Simulation summary

* Na3MnAs2 [Ibam]: HSE theoretical energy gap for one spin direction 2.01 eV
* Sr2PtScO6 [Fm-3m]: HSE theoretical energy gap for one spin direction 4.10 eV